Simulation summary

crystal & symmetry & method & remark & bulk modulus divided by modulus of rigidity & P-wave velocity VP [km s⁻¹] & transverse elastic wave velocity vt [km s⁻¹] & average sound speed v_avg [km s⁻¹] & Debye temperature [K] & minimal lattice thermal conductivity (k_min) [W m-1 K-1] \\
\hline
orthorhombic ScNiRu & No. 74 & r2SCAN & metallic, and in good metals electrons carry most of the heat & 2.68 & 5.91 & 2.95 & 3.31 & 401 & 1.1 \\